DFT results

SnSi4C5 (space group I-4m2) by r²SCAN -> volume of the conventional unit cell 226.8 Å³, number of formula units Z 2, volume per atom 11.34 Å³
LaIn3 (space group Pm-3m) by RPBE -> volume of the conventional unit cell 113.4 Å³, number of atoms in the cell 4
In4P2AsSb (space group P3m1) by CAM-B3LYP -> volume of the conventional unit cell 225.2 Å³, number of formula units Z 1
InAl3NAs3 (space group Pmm2) by GFN1-xTB (tight binding) -> volume of the conventional unit cell (8 atoms) 158.2 Å³
CsCrON (space group Imma) by PBE -> volume of the conventional unit cell (16 atoms) 290.7 Å³
ZrPtGe (space group P2_1/m) by PBEsol -> volume of the conventional unit cell (Z = 2) 103.0 Å³
NaSbS2 (space group C2/m) by PET-OMAD-S (machine-learned potential) -> volume of the conventional unit cell 361.0 Å³, number of atoms in the cell 16
Zr5SSe5Te4 (space group P3m1) by r2SCAN+D3(BJ) -> volume of the conventional unit cell (15 atoms) 408.6 Å³
Sr8Zr2Ta19Fe14Co7Sn5Sb16S8 (space group Imm2) by r²SCAN -> volume of the conventional unit cell 3056 Å³, number of formula units Z 2, volume per atom 19.34 Å³
Hf2GaC (space group P6_3/mmc) by r²SCAN -> volume of the conventional unit cell 129.6 Å³, number of formula units Z 2
tungsten trisulfide (WS3) (space group P6/mmm) by PET-MAD-S 1.6 (machine-learned potential) -> volume of the conventional unit cell (12 atoms) 325.1 Å³
MgMn2Ga2Ge (space group P4/nmm) by r2SCAN+rVV10 -> volume of the conventional unit cell (Z = 2) 196.9 Å³, volume per atom 16.41 Å³
MnTi3Se6 (space group R-3) by r²SCAN -> volume of the conventional unit cell (hexagonal axes) 633.9 Å³, number of atoms in the cell 30
14H-SiC (space group P3m1) by r²SCAN -> volume of the conventional unit cell (28 atoms) 289.2 Å³
Sr4UN4 (space group C2/m) by r2SCAN+rVV10 -> volume of the conventional unit cell (18 atoms) 406.4 Å³
HfZr2SiO8 (space group I-42m) by PBEsol -> volume of the conventional unit cell 253.5 Å³, number of formula units Z 2
WIr (space group P4/mmm) by r²SCAN -> volume of the conventional unit cell 29.76 Å³, number of atoms in the cell 2
LiNbO2 (space group P63/mmc) by PBE -> volume of the conventional unit cell 77.64 Å³, number of atoms in the cell 8
NbW3Se8 (space group Pmm2) by GFN1-xTB (tight binding) -> volume of the conventional unit cell (Z = 1) 221.7 Å³
BaZr3O4N2 (space group C2/m) by r²SCAN -> volume of the conventional unit cell 355.4 Å³, number of atoms in the cell 20
Li2LaGaS4 (space group I-42m) by r²SCAN -> volume of the conventional unit cell 320.6 Å³, number of formula units Z 2, volume per atom 20.04 Å³
NaMgZnBO3Br2 (space group R3) by PBE0 -> volume of the conventional unit cell (hexagonal axes, Z = 3) 578.5 Å³
SiGe3 (space group P3m1) by PBE -> volume of the conventional unit cell 275.8 Å³, number of atoms in the cell 12
Cr8GaGe3C4 (space group P-6m2) by r²SCAN -> volume of the conventional unit cell (16 atoms) 187.7 Å³, volume per atom 11.73 Å³